Calculations on MgHf2Zr2 (C2/c) with DFT-r2SCAN yield an E_form of 0.1 eV/atom. Calculations on Zn3CrN4 (I-42m) with DFT-r2SCAN yield an E_form of -0.3 eV/atom. Calculations on La6CoIrIn2 (I4/mmm) with DFT-r2SCAN yield an E_form of -0.4 eV/atom. Calculations on KLa4Ti12Bi18 (C2/m) with r²SCAN+rVV10 yield an E_form of -0.5 eV/atom. Calculations on Cu2Sn2As3Sb (C2) with DFT-HSE06 (remark: doubtful: it includes the strain energy of another functional's geometry) yield an E_form of 0.0 eV/atom. With DFT-r2SCAN, we obtain for YRuSn (P-62m) an E_form of -0.6 eV/atom. With DFT-r2SCAN, we obtain for Bi6CdNb3O18 (P1) an E_form of -1.9 eV/atom. With r²SCANh, we obtain for Ca3MoO6 (R-3) an E_form of -2.9 eV/atom. With rev-vdW-DF2, we obtain for SiS2 (R3m) an E_form of -0.2 eV/atom. In experiments on SiS2 (Ibam), the formation enthalpy is -250.6 kJ/mol, or -0.8658 eV/atom (298 K). With DFT (LDA), we obtain for natisite-type Li2TiGeO5 an E_form of -2.6 eV/atom. Calculations on Sc3HfAl8 (R3m) with DFT-r2SCAN yield an E_form of -0.5 eV/atom. Calculations on LaPd3Ga8 (Pm-3m) with DFT-r2SCAN yield an E_form of -0.4 eV/atom. Calculations on MnFe3SiB4 (P42mc) with DFT-r2SCAN yield an E_form of -0.2 eV/atom. Calculations on Zn6Se7 (C2/c) with r²SCAN+rVV10 yield an E_form of -0.7 eV/atom. With r²SCAN+rVV10, we obtain for C18H20MnN4O6S2 (P-1) an E_form of -0.3 eV/atom. Calculations on KAlGe (P-6m2) with DFT-PBEsol yield an E_form of -0.1 eV/atom. Calculations on Ca2Cu2Ag (P4/mbm) with DFT-r2SCAN yield an E_form of -0.1 eV/atom. Calculations on Hf2Mn (I4/mmm) with mBEEF yield an E_form of 0.0 eV/atom. With DFT-PBEsol, we obtain for Ba8LaYN10 (P4) an E_form of -0.3 eV/atom. Calculations on quadruple perovskite Cu3CdFe4O12 with r²SCAN+U yield an E_form of -1.2 eV/atom. With DFT (LDA), we obtain for Ge2NiF6 (P-3) (remark: doubtful: it includes the strain energy of another functional's geometry) an E_form of -1.9 eV/atom. Calculations on CaPt2Ge2 (C2/m) with DFT-r2SCAN yield an E_form of -0.8 eV/atom. Calculations on a random alloy of Ca0.5Sr0.5V4O9 (P4/n) with r²SCAN+U yield an E_form of -2.7 eV/atom. With DFT (LDA), we obtain for CrRu2ZnN (P4/mmm) (remark: doubtful: it includes the strain energy of another functional's geometry) an E_form of -0.2 eV/atom.